First-principles data

When neutral v$_{\mathrm{Pd}}$ in PdK$_4$P$_2$S$_8$ in P-1 (Pd-rich conditions) is calculated with r2SCAN+rVV10, the change of net moment is 0.0 μB. When C3N in Cmmm is calculated with r2SCAN+rVV10, the energy of formation is 0.01 eV/atom. When CsMgSbCl6 in P312 is calculated with r2SCAN+rVV10 shifted to the HSE06 gap, the refractive index at 589 nm (across c) is 1.87 and the refractive index at 589 nm (along c) is 1.84. We ran PBEsol+DMFT at 600 K on Fe2GeO5 in P-1 and found that its share of one kind of magnetic ion in the states at the poorer edge of the gap by DMFT is 41 %. When OsRuNaKO$_6$ in R-3 is calculated with HSE06 hybrid DFT, the calculated least direct gap is 1.09 eV. We ran derived from a search for surface states (r2SCAN+rVV10) on CdBa$_2$Te$_3$ in Pnma (remark: may differ on a face or cut of like energy) and found that its share of the crystal's semilocal gap that the face keeps is 95 %. We ran r2SCAN+rVV10 on NaLiTlCl3 in P21/m and found that its hole mass (at 8° from a) is 0.81 m_e, its hole mass (along b) is 3.6 m_e and its hole mass (at 8° from the normal to the ab plane) is 9.2 m_e. We ran r2SCAN+rVV10 on AlInP$_2$S$_8$ in P222 (remark: without LO-TO splitting) and found that its top optical phonon is 595 cm-1. We ran r2SCAN+rVV10 on Mg2Zn3STe4 in R3m and found that its hole mass (harmonic mean over directions) is 0.328 m_e. When Rb$_2$B$_4$O$_7$ in P-1 is calculated with r2SCAN meta-GGA, the bulk over shear modulus is 2.05, the longitudinal sound speed is 4.97 km/s, the transverse sound speed is 2.70 km/s, the mean sound speed is 3.02 km/s, the Debye temperature is 384 K and the minimum lattice thermal conductivity is 1.1 W/(m K). When PuRb$_2$CsF$_6$ in P2$_1$/c is calculated with r2SCAN shifted to the HSE06 gap, the onset of direct absorption at 1 per μm is 5.46 eV, the calculated onset above band gap is 2.17 eV, the onset of direct absorption at 10 per μm is 9.44 eV, the direct absorption at 589 nm is 0.00 per μm and the efficiency of an ideal solar cell 0.5 μm thick by direct absorption is 0.1 %. When GeSSe in Ima2 is calculated with optB88-vdW, the volume is 27.8 Å³/atom.